First-principles data

NiMg3O4 (#221)
functional: r²SCAN
cell volume V (Z = 1): 73.10 Å³
volume per atom: 9.138 Å³

Ge3S2Se4 (P-3m1)
functional: r²SCAN+rVV10
cell volume V (9 atoms): 197.2 Å³

WNd2C2 (#136)
functional: r²SCAN
cell volume V (20 atoms): 351.6 Å³

zinc-blende AlAs
functional: GFN1-xTB (tight binding)
cell volume V: 173.7 Å³
number of atoms in the cell: 8
volume per atom: 21.71 Å³

LiGa (Fd-3m)
functional: r²SCAN
cell volume V (16 atoms): 235.0 Å³

ClOF3 (#2)
functional: r²SCAN+rVV10
cell volume V (Z = 2): 142.1 Å³

Ga6NiLa2 (#225)
functional: PBEsol
cell volume V: 687.0 Å³
number of atoms in the cell: 36
volume per atom: 19.08 Å³

Ti6InSn (P-6m2)
functional: SCAN+rVV10
cell volume V (Z = 1): 141.4 Å³

PbFeSb2Te5 (P42/m)
functional: r²SCAN+rVV10
cell volume V: 591.5 Å³
number of atoms in the cell: 18

CaGe2 (I4/mmm)
functional: r²SCAN
cell volume V: 150.3 Å³
number of formula units Z: 2

BAs (#187)
functional: LDA
cell volume V (4 atoms): 70.34 Å³

Pt3Mo (#139)
functional: r²SCAN
cell volume V (Z = 2): 121.3 Å³
volume per atom: 15.16 Å³

InGaZnO4 (R3m)
functional: PBEsol
cell volume V (hexagonal axes): 245.9 Å³
number of formula units Z: 3
volume per atom: 11.71 Å³

Ca2SrSSe2 (#71)
functional: HSE06
cell volume V: 319.8 Å³
number of formula units Z: 2

fcc Ti
functional: RPBE
cell volume V (4 atoms): 71.93 Å³
volume per atom: 17.98 Å³

LiCeI4 (P2/m)
functional: r²SCAN+rVV10
cell volume V (6 atoms): 232.4 Å³

HfBeN2 (#14)
functional: r²SCAN
cell volume V (16 atoms): 157.1 Å³

Pb3Ni6As5 (#164)
functional: r²SCAN
cell volume V (Z = 2): 497.0 Å³

hexagonal VSi2
functional: PBE
cell volume V (9 atoms): 114.9 Å³

CrTa2Zn2O8 (#15)
functional: PBE+U
cell volume V (52 atoms): 622.4 Å³

Pt2CoMn (#47)
functional: PBE
cell volume V (4 atoms): 55.86 Å³
volume per atom: 13.96 Å³

GaInO3 (#36)
functional: SCAN+rVV10
cell volume V (20 atoms): 244.9 Å³

Pd2Sb3Se (#164)
functional: r²SCAN+rVV10
cell volume V (12 atoms): 268.8 Å³

SnMg3O4 (#65)
functional: PBE
cell volume V: 185.6 Å³
number of atoms in the cell: 16